{"compound": "In2P2S2Te5Se", "space_group": "P1, no. 1", "system": "+1% uniaxial strain along [010]", "method": "PBEsol", "remark": "doubtful", "static relative permittivity": 19.8}
{"compound": "HfZr3BN3", "space_group": "Pm-3m, no. 221", "method": "HSE06", "calculated E_gap [eV]": 0.00}